Calculated properties

Task: estimate the r2SCAN result for BaMg6In6 [Immm].
Answer: width of the hyperbolic region 0.00 eV and average imaginary part of the interband relative permittivity (800–2500 nm) 63